First-principles data

Task: estimate the r²SCAN+rVV10 with HSE06 band edges result for rhombohedral BiFeO<sub>3</sub>(11-20) on cubic CeO<sub>2</sub>(110).
Answer: E<sub>v</sub>(BiFeO<sub>3</sub>) - E<sub>v</sub>(CeO<sub>2</sub>) 0.81 eV and E<sub>c</sub>(BiFeO<sub>3</sub>) - E<sub>c</sub>(CeO<sub>2</sub>) 0.71 eV

Q: What does r²SCAN+rVV10 with HSE06 band edges give for P4/nmm ThOSe(001) on Ibam SiSe2(110)?
A: The E<sub>v</sub>(ThOSe) - E<sub>v</sub>(SiSe<sub>2</sub>) is 0.911 eV and the E<sub>c</sub>(ThOSe) - E<sub>c</sub>(SiSe<sub>2</sub>) is -0.435 eV.

Task: estimate the r²SCAN+rVV10 with HSE06 band edges result for hexagonal BeO(10-10) on cubic RuTe<sub>2</sub>(111), lattice match 2.
Answer: E<sub>v</sub>(BeO) - E<sub>v</sub>(RuTe<sub>2</sub>) -2.66 eV and E<sub>c</sub>(BeO) - E<sub>c</sub>(RuTe<sub>2</sub>) 6.24 eV

Q: What does r²SCAN+rVV10 with HSE06 band edges give for C2/c Nb2O5(100) on R3m Sb2TeSe2(0001)?
A: The E<sub>v</sub>(Nb<sub>2</sub>O<sub>5</sub>) - E<sub>v</sub>(Sb<sub>2</sub>TeSe<sub>2</sub>) is -3.49 eV.

Task: estimate the r²SCAN+rVV10 with HSE06 band edges result for monoclinic SrSiO<sub>3</sub>(10-1) on orthorhombic MgB<sub>4</sub>(100).
Answer: E<sub>v</sub>(SrSiO<sub>3</sub>) - E<sub>v</sub>(MgB<sub>4</sub>) -5.66 eV

Q: What does r²SCAN+rVV10 with HSE06 band edges give for rhombohedral MgTiO<sub>3</sub>(0001) on rhombohedral La<sub>2</sub>GeI<sub>2</sub>(0001)?
A: The E<sub>v</sub>(MgTiO<sub>3</sub>) - E<sub>v</sub>(La<sub>2</sub>GeI<sub>2</sub>) is -1.92 eV and the E<sub>c</sub>(MgTiO<sub>3</sub>) - E<sub>c</sub>(La<sub>2</sub>GeI<sub>2</sub>) is 2.71 eV.

Q: What does r²SCAN+rVV10 with HSE06 band edges give for cubic PbSe(100) on hexagonal BeO(10-10)?
A: The E<sub>v</sub>(PbSe) - E<sub>v</sub>(BeO) is 3.77 eV and the E<sub>c</sub>(PbSe) - E<sub>c</sub>(BeO) is -5.52 eV.

Q: What does r²SCAN+rVV10 with HSE06 band edges give for tetragonal Ba<sub>2</sub>PbO<sub>4</sub>(001) on cubic NbRuSb(100)?
A: The E<sub>v</sub>(Ba<sub>2</sub>PbO<sub>4</sub>) - E<sub>v</sub>(NbRuSb) is -2.07 eV and the E<sub>c</sub>(Ba<sub>2</sub>PbO<sub>4</sub>) - E<sub>c</sub>(NbRuSb) is -0.653 eV.

Task: estimate the r²SCAN+rVV10 with HSE06 band edges result for cubic NaF(100) on cubic CsPbF<sub>3</sub>(100).
Answer: E<sub>v</sub>(NaF) - E<sub>v</sub>(CsPbF<sub>3</sub>) -4.13 eV and E<sub>c</sub>(NaF) - E<sub>c</sub>(CsPbF<sub>3</sub>) 1.95 eV

Q: What does r²SCAN+rVV10 with HSE06 band edges give for cubic ZnS(100) on orthorhombic Sr<sub>3</sub>As<sub>4</sub>(110)?
A: The E<sub>v</sub>(ZnS) - E<sub>v</sub>(Sr<sub>3</sub>As<sub>4</sub>) is -0.76 eV and the E<sub>c</sub>(ZnS) - E<sub>c</sub>(Sr<sub>3</sub>As<sub>4</sub>) is 1.51 eV.

Task: estimate the r²SCAN+rVV10 with HSE06 band edges result for tetragonal CdSiAs<sub>2</sub>(110) on tetragonal AlGaAs<sub>2</sub>(112) [zincblende (110)], lattice match 3 (remark: not checked against measurements).
Answer: E<sub>v</sub>(CdSiAs<sub>2</sub>) - E<sub>v</sub>(AlGaAs<sub>2</sub>) 0.07 eV and E<sub>c</sub>(CdSiAs<sub>2</sub>) - E<sub>c</sub>(AlGaAs<sub>2</sub>) -0.22 eV

Q: What does r²SCAN+rVV10 with HSE06 band edges give for pyrite-type PtAs<sub>2</sub>(100) on orthorhombic MoO<sub>3</sub>(100)?
A: The E<sub>v</sub>(PtAs<sub>2</sub>) - E<sub>v</sub>(MoO<sub>3</sub>) is 2.33 eV.

Q: What does r²SCAN+rVV10 with HSE06 band edges give for R-3m RbSmSe2(10-14) on C2/c SrGa4O7(001) (remark: 4f levels left out)?
A: The E<sub>v</sub>(RbSmSe<sub>2</sub>) - E<sub>v</sub>(SrGa<sub>4</sub>O<sub>7</sub>) is 2.07 eV and the E<sub>c</sub>(RbSmSe<sub>2</sub>) - E<sub>c</sub>(SrGa<sub>4</sub>O<sub>7</sub>) is 0.21 eV.

Task: estimate the r²SCAN+rVV10 with HSE06 band edges result for eulytine-type Bi<sub>4</sub>Ge<sub>3</sub>O<sub>12</sub>(110) on rhombohedral ZnTiO<sub>3</sub>(10-14).
Answer: E<sub>v</sub>(Bi<sub>4</sub>Ge<sub>3</sub>O<sub>12</sub>) - E<sub>v</sub>(ZnTiO<sub>3</sub>) 0.44 eV

Task: estimate the r²SCAN+rVV10 with HSE06 band edges result for grossite CaAl<sub>4</sub>O<sub>7</sub>(11-1) on tetragonal Bi<sub>2</sub>O<sub>2</sub>Se(103).
Answer: E<sub>v</sub>(CaAl<sub>4</sub>O<sub>7</sub>) - E<sub>v</sub>(Bi<sub>2</sub>O<sub>2</sub>Se) -2.29 eV

Q: What does r²SCAN+rVV10 with HSE06 band edges give for rhombohedral Ga<sub>2</sub>O<sub>3</sub>(10-11) on tetragonal SnO<sub>2</sub>(100)?
A: The E<sub>v</sub>(Ga<sub>2</sub>O<sub>3</sub>) - E<sub>v</sub>(SnO<sub>2</sub>) is 0.635 eV and the E<sub>c</sub>(Ga<sub>2</sub>O<sub>3</sub>) - E<sub>c</sub>(SnO<sub>2</sub>) is 2.42 eV.

Q: What does r²SCAN+rVV10 with HSE06 band edges give for orthorhombic perovskite NdScO<sub>3</sub>(001) on orthorhombic SrHfO<sub>3</sub>(001) (remark: 4f levels left out)?
A: The E<sub>v</sub>(NdScO<sub>3</sub>) - E<sub>v</sub>(SrHfO<sub>3</sub>) is 0.40 eV and the E<sub>c</sub>(NdScO<sub>3</sub>) - E<sub>c</sub>(SrHfO<sub>3</sub>) is 0.78 eV.

Q: What does r²SCAN+rVV10 with HSE06 band edges give for hexagonal WS<sub>2</sub>(0001) on rhombohedral AgInO<sub>2</sub>(11-20)?
A: The E<sub>v</sub>(WS<sub>2</sub>) - E<sub>v</sub>(AgInO<sub>2</sub>) is 0.10 eV and the E<sub>c</sub>(WS<sub>2</sub>) - E<sub>c</sub>(AgInO<sub>2</sub>) is -0.02 eV.

Q: What does r²SCAN+rVV10 with HSE06 band edges give for tetragonal LaOF(100) on cubic Mg<sub>2</sub>Si(111)?
A: The E<sub>v</sub>(LaOF) - E<sub>v</sub>(Mg<sub>2</sub>Si) is -4.11 eV and the E<sub>c</sub>(LaOF) - E<sub>c</sub>(Mg<sub>2</sub>Si) is 1.74 eV.

Task: estimate the HSE06 result for cubic AlAs(110) on tetragonal ZnSnP<sub>2</sub>(110), lattice match 4 (remark: this method missed its lab check).
Answer: E<sub>v</sub>(AlAs) - E<sub>v</sub>(ZnSnP<sub>2</sub>) -0.17 eV and E<sub>c</sub>(AlAs) - E<sub>c</sub>(ZnSnP<sub>2</sub>) 0.09 eV

Task: estimate the r²SCAN+rVV10 with HSE06 band edges result for cubic SrF<sub>2</sub>(110) on tetragonal Bi<sub>2</sub>O<sub>2</sub>Se(103).
Answer: E<sub>v</sub>(SrF<sub>2</sub>) - E<sub>v</sub>(Bi<sub>2</sub>O<sub>2</sub>Se) -4.23 eV and E<sub>c</sub>(SrF<sub>2</sub>) - E<sub>c</sub>(Bi<sub>2</sub>O<sub>2</sub>Se) 3.90 eV

Q: What does r²SCAN+rVV10 with HSE06 band edges give for orthorhombic LaLuO<sub>3</sub>(100) on tetragonal BaSrTi<sub>2</sub>O<sub>6</sub>(100) [perovskite (110)]?
A: The E<sub>v</sub>(LaLuO<sub>3</sub>) - E<sub>v</sub>(BaSrTi<sub>2</sub>O<sub>6</sub>) is -0.324 eV and the E<sub>c</sub>(LaLuO<sub>3</sub>) - E<sub>c</sub>(BaSrTi<sub>2</sub>O<sub>6</sub>) is 2.93 eV.

Q: What does r²SCAN+rVV10 with HSE06 band edges give for rhombohedral InSe(0001) on cubic PbS(111)?
A: The E<sub>v</sub>(InSe) - E<sub>v</sub>(PbS) is -1.17 eV and the E<sub>c</sub>(InSe) - E<sub>c</sub>(PbS) is -0.487 eV.

Task: estimate the r²SCAN+rVV10 with HSE06 band edges result for tetragonal AlInP<sub>2</sub>(100) [zincblende (110)] on cubic SrTiO<sub>3</sub>(110).
Answer: E<sub>v</sub>(AlInP<sub>2</sub>) - E<sub>v</sub>(SrTiO<sub>3</sub>) 3.14 eV and E<sub>c</sub>(AlInP<sub>2</sub>) - E<sub>c</sub>(SrTiO<sub>3</sub>) 1.99 eV